Simulation summary

CsIn5S8 (space group C2/m)
functional: AMSET without the carriers' screening of phonons (r2SCAN's bands fitted to HSE06's, with spin-orbit coupling)
μ_e (AMSET, 900 K): 11 cm²/Vs
AMSET-calculated power factor (PF) at 900 K, maximised over electron concentration: 4.1 μW/(cm K²)
AMSET thermopower at n = 10¹⁹ cm⁻³ and T = 900 K: -328 μV/K
zT_max (n-type, 900 K, assumed κ_lat): 0.27
electron drift mobility along the second-best axis at T = 900 K from AMSET: 13 cm²/Vs
electron POP scattering rate at 900 K (undoped crystal): 377.4 per ps